First-principles data

When conduction-band electrons in hexagonal HoMgIn (P-62m, hexagonal) is calculated with HSE, the peak relaxation-time-normalized power factor at room temperature is 1.2 ×10¹⁰ W/(m K² s), the peak relaxation-time-normalized power factor at 600 K is 5.2 ×10¹⁰ W/(m K² s) and the peak relaxation-time-normalized power factor at 900 K is 11 ×10¹⁰ W/(m K² s).

We ran r2SCAN+rVV10 on Na4Ho3YSe8 (R-3m) and found that its energy spacing of the two uppermost valence bands is 0.00 eV.

We ran r2SCAN+SOC on free holes in monoclinic Al2Ge2O7 (P21/c, monoclinic) and found that its S at carrier concentration 1e+18 cm⁻³ and T = 300 K is 740 uV/K, its S at carrier concentration 1e+19 cm⁻³ and T = 300 K is 542 uV/K, its S at carrier concentration 1e+20 cm⁻³ and T = 300 K is 346 uV/K and its S at carrier concentration 1e+21 cm⁻³ and T = 300 K is 166 uV/K.

When Na2LaScTe4 (P2/m) is calculated with r2SCAN+rVV10, the lanthanum 5d occupation number per atom is 1.9, the lanthanum 4f occupation number per atom is 0.2, the barycentre of the filled part of the La 4f band referenced to the valence band edge E_v is -1.03 eV, the scandium 3d occupation number per atom is 1.6, the barycentre of the filled part of the Sc 3d band referenced to the valence band edge E_v is -1.85 eV and the tellurium 5s occupation number per atom is 1.8.

When hafnon (HfSiO4) is calculated with r²SCAN, the hole Fröhlich coupling constant is 4.1 and the Fröhlich coupling constant α_e is 4.7.

We ran OFR2 on cubic BaSrCaRuO6 (F-43m, cubic) (remark: not the ground state) and found that its atomic volume is 14 A^3/atom.

When orthorhombic K3Hg11 (Immm, orthorhombic) is calculated with r²SCAN (remark: metallic, and in good metals electrons carry most of the heat), the ratio of bulk modulus to shear modulus is 4.17, the longitudinal acoustic velocity is 1.55 km/s, the transverse speed of sound is 0.66 km/s, the Debye-averaged speed of sound is 0.75 km/s, the Debye characteristic temperature is 72 K and the κ_ph,min is 0.17 W/mK.

When hexagonal Ba2Ge5Si3O18 (P-6, hexagonal) is calculated with r²SCAN, the ΔE_hull is 12 meV atom⁻¹, the cohesion energy is 5.64 eV atom⁻¹ and the ρ is 4.43 g/cm^3.

We ran HSE on a Br-on-Se substitution (site 1 of 6) in a sheet of WMo4S4Se6 (1 out of 12) (remark: doubtful) and found that its net spin magnetisation per cell is 1 μB and its maximum local spin moment is 0.362 μB.

When tetragonal RbAmTe4 (P4/nbm, tetragonal) is calculated with r2SCAN+rVV10, the calculated band gap with SOC is 0.00 eV.

We ran r2SCAN+rVV10 on the tetragonal CdBe4Te5 (116) surface (I-4m2, tetragonal) (remark: perhaps lowered by a distortion) and found that its E_surf is 0.6 J/m².

When monoclinic NaLa2TaS6 (P21/c, monoclinic) is calculated with r²SCAN, the hole effective mass (harmonic mean over directions) is 0.617 m_0 and the largest normal-mode wavenumber at the simulation cell's Brillouin-zone center is 384.5 1/cm.

When C4H10AuO2PSe2 (Iba2) is calculated with r2SCAN+rVV10, the Bader volume averaged over Au sites is 26.1 Å^3, the Bader volume averaged over H sites is 6.7 Å^3, the Bader volume averaged over C sites is 8.9 Å^3, the Bader volume averaged over P sites is 9.1 Å^3, the Bader volume averaged over O sites is 14.3 Å^3 and the Bader volume averaged over Se sites is 33.5 Å^3.

We ran PET-MAD-S 1.6 (machine-learned potential) on BaMgSe2 (R3m) and found that its elastic stiffness c44 is 28.45 GPa, its ν (Hill average) is 0.266, its polycrystalline longitudinal elastic wave velocity v_l is 4.251 km/s, its isotropic aggregate V_S is 2.399 km/s and its Θ_D (elastic) is 263.1 K.

When trigonal Hf2N2S (P-3m1, trigonal) (external pressure of 6 GPa) is calculated with MS2, the calculated VBM–CBM gap is 1.1 eV.

We ran GGA-PBEsol on Cs2RbRhF6 (R-3) and found that its average high-frequency dielectric constant is 2.559, its directionally averaged long-wavelength refractive index is 1.600 and its birefringence Δn (n_e − n_o) is 0.002.